First-principles data

According to DFT-PBEsol, I4K2RbTl (space group P2/m) has a unit cell volume (8 atoms) of 350.4 Å³ and a volume per atom of 43.80 Å³.

At the r2SCAN+rVV10 level, AsCdLaTe (space group P-3m1) shows a unit cell volume of 249.6 Å³ and a number of formula units Z of 2.

According to PET-OMat-S (machine-learned potential), Lu2Ru3Si5 (space group Ibam) has a unit cell volume (Z = 4) of 640.5 Å³.

According to PET-OMat-S (machine-learned potential), Au6Rb2SiSn (space group R3m) has a unit cell volume (hexagonal axes) of 790.8 Å³ and a number of formula units Z of 3.

According to PET-MAD-S 1.6 (machine-learned potential), Al2Ga3N2P3 (space group I-4m2) has a unit cell volume of 320.6 Å³, a number of formula units Z of 2 and a volume per atom of 16.03 Å³.

At the r2SCAN+rVV10 level, MgO3Se (space group Pnma) shows a unit cell volume of 224.4 Å³ and a number of formula units Z of 4.

At the r2SCAN, at 300 K with vibrations level, monoclinic CaO5Si2 shows a unit cell volume of 324.5 Å³, a number of atoms in the cell of 32 and a volume per atom of 10.14 Å³.

At the r2SCAN+rVV10 level, As3I8Y8 (space group R-3m) shows a unit cell volume (hexagonal axes, Z = 3) of 1858 Å³.

At the r2SCAN+rVV10 level, HgO6SbSr2 (space group C2/m) shows a unit cell volume (Z = 2) of 284.2 Å³.

According to r2SCAN+rVV10, Cl6PaSr (space group R-3) has a unit cell volume (hexagonal axes) of 734.9 Å³ and a number of formula units Z of 3.

According to vdW-DF-cx, SiO2 (space group Cc) has a unit cell volume (Z = 8) of 322.8 Å³.

According to DFT-r2SCAN, CaAg2SnSe4 (space group I-4) has a unit cell volume (Z = 2) of 473.5 Å³ and a volume per atom of 29.59 Å³.